Calculated properties

## CsTl(HF2)2 (space group I422)
r2SCAN shifted to the HSE06 gap results
refractive index at long wavelengths: 1.58
electronic permittivity: 2.51
refractive index at 589 nm: 1.60
birefringence at long wavelengths: 0.002
birefringence at 589 nm: 0.001
Abbe number: 46

## C<sub>9</sub>H<sub>8</sub>Br<sub>2</sub>O<sub>3</sub> (space group #4)
r2SCAN+rVV10 shifted to the HSE06 gap results
refractive index at long wavelengths: 1.80
electronic permittivity: 3.22
refractive index at 589 nm: 1.85
birefringence at long wavelengths: 0.326
birefringence at 589 nm: 0.390
Abbe number: 20

## K<sub>5</sub>GaSn<sub>2</sub> (space group #11)
r2SCAN shifted to the HSE06 gap results
refractive index at long wavelengths: 3.28
electronic permittivity: 10.8
birefringence at long wavelengths: 1.413
birefringence at 589 nm: 1.054
onset of direct absorption at 1 per μm: 0.79 eV

## C12H11BrO4 (space group P-1)
r2SCAN+rVV10 shifted to the HSE06 gap results
refractive index at long wavelengths: 1.89
electronic permittivity: 3.57
refractive index at 589 nm: 2.04
birefringence at long wavelengths: 0.614
birefringence at 589 nm: 0.903
onset of direct absorption at 1 per μm: 2.77 eV

## V<sub>2</sub>(PO<sub>4</sub>)<sub>3</sub> (space group #2)
r2SCAN+U shifted to the HSE06 gap results
refractive index at long wavelengths: 2.09
electronic permittivity: 4.38
refractive index at 589 nm: 2.56
birefringence at long wavelengths: 0.076
birefringence at 589 nm: 0.437
onset of direct absorption at 1 per μm: 2.08 eV

## Na<sub>2</sub>Ca<sub>3</sub>PaTe<sub>6</sub> (space group #12)
r2SCAN+rVV10 shifted to the HSE06 gap results
refractive index at long wavelengths: 2.35
electronic permittivity: 5.51
refractive index at 589 nm: 2.48
birefringence at long wavelengths: 0.039
birefringence at 589 nm: 0.050
onset of direct absorption at 1 per μm: 3.51 eV

## DyHoGeCl2 (space group P3m1)
r2SCAN+rVV10 shifted to the HSE06 gap results
refractive index at long wavelengths: 3.47
electronic permittivity: 12.0
refractive index at 589 nm: 2.27
birefringence at long wavelengths: 1.153
birefringence at 589 nm: 1.036
onset of direct absorption at 1 per μm: 0.90 eV

## CsHgBr (space group #69)
r2SCAN+rVV10 shifted to the HSE06 gap results
refractive index at long wavelengths: 2.02
electronic permittivity: 4.09
refractive index at 589 nm: 2.22
birefringence at long wavelengths: 0.149
birefringence at 589 nm: 0.384
onset of direct absorption at 1 per μm: 2.38 eV

## C<sub>10</sub>H<sub>12</sub>Br<sub>4</sub>N<sub>2</sub>Pb (space group #12)
r2SCAN+rVV10 shifted to the HSE06 gap results
refractive index at long wavelengths: 2.04
electronic permittivity: 4.15
refractive index at 589 nm: 2.25
birefringence at long wavelengths: 0.378
birefringence at 589 nm: 0.360
onset of direct absorption at 1 per μm: 1.38 eV

## BiZnO<sub>2</sub>Cl (space group #11)
r2SCAN+rVV10 shifted to the HSE06 gap results
refractive index at long wavelengths: 2.04
electronic permittivity: 4.18
refractive index at 589 nm: 2.10
birefringence at long wavelengths: 0.046
birefringence at 589 nm: 0.052
Abbe number: 27

## Sc<sub>2</sub>SiO<sub>4</sub>(CO<sub>3</sub>) (space group #2)
r2SCAN shifted to the HSE06 gap results
refractive index at long wavelengths: 1.85
electronic permittivity: 3.43
refractive index at 589 nm: 1.88
birefringence at long wavelengths: 0.093
birefringence at 589 nm: 0.098
Abbe number: 49

## C2H10Co2F4N2O6P2 (space group C2/c)
r2SCAN+rVV10 shifted to the HSE06 gap results
refractive index at long wavelengths: 1.50
electronic permittivity: 2.25
refractive index at 589 nm: 1.51
birefringence at long wavelengths: 0.032
birefringence at 589 nm: 0.035
Abbe number: 90

## C<sub>18</sub>H<sub>18</sub>N<sub>4</sub>NiO<sub>6</sub> (space group #2)
r2SCAN+rVV10 shifted to the HSE06 gap results
refractive index at long wavelengths: 1.77
electronic permittivity: 3.12
refractive index at 589 nm: 1.81
birefringence at long wavelengths: 0.314
birefringence at 589 nm: 0.347
Abbe number: 23

## CaLuGaO4 (space group Pnma)
r2SCAN shifted to the HSE06 gap results
refractive index at long wavelengths: 1.82
electronic permittivity: 3.30
refractive index at 589 nm: 1.84
birefringence at long wavelengths: 0.010
birefringence at 589 nm: 0.010
Abbe number: 48

## K<sub>3</sub>InC<sub>12</sub>O<sub>12</sub>F<sub>18</sub> (space group #147)
r2SCAN shifted to the HSE06 gap results
refractive index at long wavelengths: 1.44
electronic permittivity: 2.08
refractive index at 589 nm: 1.45
birefringence at long wavelengths: 0.027
birefringence at 589 nm: 0.028
Abbe number: 69

## monoclinic zirconium tetrafluoride
r2SCAN shifted to the HSE06 gap results
refractive index at long wavelengths: 1.60
electronic permittivity: 2.55
refractive index at 589 nm: 1.61
birefringence at long wavelengths: 0.048
birefringence at 589 nm: 0.050
Abbe number: 73
experimental value: refractive index = 1.59 (monoclinic, at 589 nm, single value)

## C13H9IN2O6 (space group P-1)
r2SCAN+rVV10 shifted to the HSE06 gap results
refractive index at long wavelengths: 1.85
electronic permittivity: 3.43
refractive index at 589 nm: 1.91
birefringence at long wavelengths: 0.508
birefringence at 589 nm: 0.573
Abbe number: 18

## CsSb2 (space group C2/m)
r2SCAN+rVV10 shifted to the HSE06 gap results
refractive index at long wavelengths: 2.90
electronic permittivity: 8.39
refractive index at 589 nm: 3.86
birefringence at long wavelengths: 0.590
birefringence at 589 nm: 1.287
onset of direct absorption at 1 per μm: 1.63 eV

## TiFeRuSi (space group #216)
r2SCAN shifted to the HSE06 gap results
refractive index at long wavelengths: 4.41
electronic permittivity: 19.4
refractive index at 589 nm: 5.29
onset of direct absorption at 1 per μm: 1.77 eV
theoretical onset above band gap: 0.40 eV
onset of direct absorption at 10 per μm: 2.26 eV

## NiPt(BO<sub>3</sub>)<sub>2</sub> (space group #148)
r2SCAN+U shifted to the HSE06 gap results
refractive index at long wavelengths: 2.15
electronic permittivity: 4.63
refractive index at 589 nm: 2.22
birefringence at long wavelengths: 0.162
birefringence at 589 nm: 0.185
Abbe number: 21

## TlVI<sub>4</sub> (space group #2)
r2SCAN+U+rVV10 shifted to the HSE06 gap results
refractive index at long wavelengths: 2.64
electronic permittivity: 6.96
refractive index at 589 nm: 2.15
birefringence at long wavelengths: 0.748
birefringence at 589 nm: 0.591
onset of direct absorption at 1 per μm: 1.18 eV

## Na<sub>6</sub>AtBr<sub>5</sub> (space group #12)
r2SCAN shifted to the HSE06 gap + SOC results
refractive index at long wavelengths: 1.75
electronic permittivity: 3.07
refractive index at 589 nm: 1.79
birefringence at long wavelengths: 0.000
birefringence at 589 nm: 0.000
Abbe number: 28

## Cs<sub>4</sub>HBr<sub>2</sub>F (space group #10)
r2SCAN+rVV10 shifted to the HSE06 gap results
refractive index at long wavelengths: 1.64
electronic permittivity: 2.70
refractive index at 589 nm: 1.67
birefringence at long wavelengths: 0.018
birefringence at 589 nm: 0.020
Abbe number: 33

## antimony triazide (space group #2)
r2SCAN+rVV10 shifted to the HSE06 gap results
refractive index at long wavelengths: 2.15
electronic permittivity: 4.61
refractive index at 589 nm: 2.25
birefringence at long wavelengths: 0.366
birefringence at 589 nm: 0.400
Abbe number: 15